{"formula": "MnTcO3", "sg": "R32", "xc": "DFT-HSE06", "volume of the conventional unit cell (hexagonal axes, 30 atoms) [Å³]": 336.0, "volume per atom [Å³]": 11.20}
{"formula": "Nd2CuO4-type PdLa2O4", "xc": "DFT-r2SCAN", "cell volume (Z = 2) [Å³]": 207.9, "volume per atom [Å³]": 14.85}
{"formula": "Rh4RuV", "sg": "P2/m, no. 10", "xc": "MACE-MPA-0 (machine-learned potential)", "unit-cell volume (Z = 1) [Å³]": 83.87}
{"formula": "Sn2CSi", "sg": "Pmm2, no. 25", "xc": "DFT-PBEsol", "unit cell volume [Å³]": 79.95, "number of formula units Z": 1, "volume per atom [Å³]": 19.99}
{"formula": "NaRbS", "sg": "P4/nmm, no. 129", "xc": "vdW-DF3-opt2", "unit cell volume [Å³]": 163.8, "number of formula units Z": 2}
{"formula": "Sn2SeS", "sg": "C2/m, no. 12", "xc": "DFT-PBEsol", "unit-cell volume [Å³]": 399.7, "number of formula units Z": 4, "volume per atom [Å³]": 24.98}
{"formula": "Ta2Ba3O7", "sg": "I4/mmm, no. 139", "xc": "DFT-r2SCAN", "cell volume V (24 atoms) [Å³]": 361.0}
{"formula": "AlPO4", "sg": "Cmcm", "xc": "DFT-r2SCAN", "unit cell volume (Z = 4) [Å³]": 231.8}
{"formula": "VHfB4", "sg": "Pbam, no. 55", "xc": "DFT-HSE06", "cell volume V [Å³]": 218.9, "number of atoms in the cell": 24}
{"formula": "CaF2 (calcium fluoride)", "sg": "Fm-3m, no. 225", "xc": "PBE+D3", "unit cell volume [Å³]": 165.5, "number of formula units Z": 4}
{"formula": "double perovskite AgTlCs2Br6", "xc": "r2SCAN-L", "volume of the unit cell [Å³]": 1394, "number of formula units Z": 4}
{"formula": "Li3Ag2F5", "sg": "I4/mmm, no. 139", "xc": "DFT-PBEsol", "cell volume (20 atoms) [Å³]": 207.4}
{"formula": "NiSrN", "sg": "P4_2/mmc, no. 131", "xc": "DFT-r2SCAN", "cell volume V (6 atoms) [Å³]": 99.24}
{"formula": "Li3CrO4 (lithium chromate(V))", "sg": "P-43m, no. 215", "xc": "r2SCAN+U", "unit-cell volume (Z = 1) [Å³]": 128.6}
{"formula": "In2AlN3", "sg": "P3m1", "xc": "PET-OMAD-S (machine-learned potential)", "conventional cell volume (6 atoms) [Å³]": 82.69}
{"formula": "Ga2S2Se", "sg": "Cc, no. 9", "xc": "DFT-PBEsol", "unit cell volume (Z = 4) [Å³]": 449.2}
{"formula": "Al3CoRhRu", "sg": "P3m1, no. 156", "xc": "DFT-r2SCAN", "cell volume V (6 atoms) [Å³]": 75.64}
{"formula": "NbS3 (niobium trisulfide)", "sg": "P2_1/m, no. 11", "xc": "r2SCAN+rVV10", "unit-cell volume [Å³]": 145.4, "number of formula units Z": 2}
{"formula": "BeNaAsO4", "sg": "R-3m, no. 166", "xc": "r2SCAN+rVV10", "unit-cell volume (hexagonal axes, Z = 6) [Å³]": 526.7}
{"formula": "InGa2As2Sb", "sg": "P3m1, no. 156", "xc": "DFT-PBEsol", "volume of the unit cell [Å³]": 318.6, "number of atoms in the cell": 12}
{"formula": "LaIrCu", "sg": "Imma", "xc": "DFT-PBEsol", "unit cell volume (Z = 4) [Å³]": 213.3}
{"formula": "Ga3Ag5Ba2", "sg": "P-4m2, no. 115", "xc": "DFT-r2SCAN", "conventional cell volume (Z = 1) [Å³]": 236.5, "volume per atom [Å³]": 23.65}
{"formula": "TiMoSe2Te2", "sg": "P2/m, no. 10", "xc": "r2SCAN+rVV10", "unit cell volume (Z = 1) [Å³]": 143.4}
{"formula": "δ-tungsten mononitride", "xc": "PET-OMat-S (machine-learned potential)", "unit cell volume [Å³]": 20.73, "number of formula units Z": 1}
{"formula": "Al2TlIn2Sb5", "sg": "Imm2, no. 44", "xc": "rMS-RPBEl", "unit cell volume [Å³]": 674.2, "number of formula units Z": 2}
{"formula": "Al2Se3", "sg": "R3", "xc": "DFT-PBEsol", "unit-cell volume (hexagonal axes, 30 atoms) [Å³]": 729.9}
{"formula": "AlInO3", "sg": "R3m, no. 160", "xc": "PBE+D3(BJ)", "volume of the conventional unit cell (hexagonal axes, 15 atoms) [Å³]": 165.8}
{"formula": "NbW2MoSe8", "sg": "P-6m2", "xc": "rVV10", "unit cell volume (Z = 1) [Å³]": 260.7, "volume per atom [Å³]": 21.72}
{"formula": "Pb2KRbAs2", "sg": "P3m1, no. 156", "xc": "DFT-PBEsol", "unit cell volume [Å³]": 201.3, "number of formula units Z": 1}
{"formula": "La2CaSe4", "sg": "I-42d, no. 122", "xc": "HSEsol", "volume of the conventional unit cell [Å³]": 713.2, "number of formula units Z": 4}
{"formula": "Mo2NbSc", "sg": "P2/m, no. 10", "xc": "DFT-r2SCAN", "unit cell volume [Å³]": 69.24, "number of atoms in the cell": 4}
{"formula": "La2Mg", "sg": "I4/mmm, no. 139", "xc": "DFT-r2SCAN", "unit cell volume (6 atoms) [Å³]": 199.4}